DFT results

r2SCAN+rVV10 gives Cu$_2$BiRbCl$_6$ [No. 148] a nearest neighbours (Cu–Cl) of 2.21 Å, a nearest neighbours (Bi–Cl) of 2.73 Å and a nearest neighbours (Rb–Cl) of 3.21 Å.
r²SCAN predicts that Ag$_2$Mg$_2$Sr [No. 139] has a nearest neighbours (Mg–Ag) of 2.72 Å and a nearest neighbours (Sr–Ag) of 3.56 Å.
r2SCAN+rVV10 gives ZrBa$_3$P$_3$ [No. 64] a nearest neighbours (Zr–P) of 2.54 Å and a nearest neighbours (Ba–P) of 3.20 Å.
r²SCAN predicts that PuIn$_3$S$_6$ [No. 11] has a nearest neighbours (In–S) of 2.54 Å and a nearest neighbours (Pu–S) of 2.79 Å.